First-principles data

minyulite (KAl2(PO4)2(OH)·4H2O) by r2SCAN and r2SCAN+rVV10 -> electronic permittivity 2.43, ionic permittivity 3.56, refractive index 1.56, birefringence 0.010, reflectance below the gap 0.047, electronic polarisability 19.0 Å³ per formula unit [measured: refractive index 1.531 (minyulite, at 589 nm, least principal value)]